{"formula": "orthorhombic CrRuAs2", "sg": "Pmn2_1", "xc": "r2SCAN", "n(As 4p) per atom summed over filled states": 3.5, "E_F-referenced center of mass of the occupied As 4p partial DOS [eV]": -3.99}